First-principles data

Calculations on Zn₄ScAlO₇ in P6₃/mmc with DFT-r2SCAN yield a volume of the unit cell (26 atoms) of 294.6 Å³ and a volume per atom of 11.33 Å³. With SCAN+rVV10, we obtain for Nb₂Ru in I4/mmm a volume of the unit cell of 97.92 Å³ and a number of atoms in the cell of 6. Calculations on WMoTe4 in Amm2 with BEEF-vdW yield a volume of the unit cell of 333.3 Å³, a number of formula units Z of 2 and a volume per atom of 27.78 Å³. With AM05, we obtain for MgPb₂S₃ in Immm a volume of the unit cell of 284.2 Å³ and a number of formula units Z of 2. Calculations on CaZnIn₅ in P4/mmm with DFT-PBEsol yield a volume of the unit cell of 170.1 Å³ and a number of atoms in the cell of 7. Calculations on SrNi₂B₂ in Cmcm with DFT-r2SCAN yield a volume of the unit cell of 300.0 Å³ and a number of formula units Z of 4. Calculations on CdIn₂Se₄ in Fmm2 with DFT-PBE yield a volume of the unit cell of 844.1 Å³ and a number of atoms in the cell of 28. Calculations on Zr₂Mo₂CN₃ in Cmmm with DFT-PBEsol yield a volume of the unit cell of 176.8 Å³, a number of atoms in the cell of 16 and a volume per atom of 11.05 Å³. Calculations on W₃OsAl₂Si₆ in P4/mmm with DFT-r2SCAN yield a volume of the unit cell of 162.4 Å³ and a number of atoms in the cell of 12. Calculations on Na₄Mg₂CS₂ in P4/mmm with PET-OMat-S (machine-learned potential) yield a volume of the unit cell of 186.7 Å³, a number of atoms in the cell of 9 and a volume per atom of 20.75 Å³. Calculations on RbIn4 in I4/mmm with DFT-r2SCAN yield a volume of the unit cell (Z = 2) of 311.5 Å³. With DFT-PBE, we obtain for HfW₂Mo₃C₆ in P3m1 a volume of the unit cell of 129.7 Å³, a number of atoms in the cell of 12 and a volume per atom of 10.81 Å³. Calculations on GaAlPSb in Pmm2 with DFT-PBEsol yield a volume of the unit cell of 97.34 Å³, a number of formula units Z of 1 and a volume per atom of 24.34 Å³. With DFT-PBEsol, we obtain for NdAlO3 in R-3c a volume of the unit cell (hexagonal axes, Z = 6) of 312.6 Å³ and a volume per atom of 10.42 Å³. Calculations on MnCo3 in P4/mmm with vdW-DF2 yield a volume of the unit cell of 97.07 Å³ and a number of atoms in the cell of 8. Calculations on Ba₃CrN₃ in Cmcm with DFT-PBEsol yield a volume of the unit cell of 571.7 Å³, a number of formula units Z of 4 and a volume per atom of 20.42 Å³.